Calculated properties

CrMoO3 in R-3c | LDA+U | N(E) within ~0.2 eV of EF: 0.251 states/eV per atom | spin polarization near EF: 100 % | largest local spin magnetic moment μ_spin: 3.546 Bohr magnetons
MnPtCo3Ni3 in Amm2, on the lattice of MnFeCo3Ni3 | r²SCAN | N(E) within ~0.2 eV of EF: 0.734 states/eV per atom | spin polarization near EF: -55.80 % | largest local spin magnetic moment μ_spin: 3.384 Bohr magnetons
Sc5In4Sn in P4/mmm, on the lattice of Sc5In4Ga | OFR2 | N(E) within ~0.2 eV of EF: 1.009 states/eV per atom
VMo2B2 in P4/mbm | r²SCAN-L | N(E) within ~0.2 eV of EF: 0.506 states/eV per atom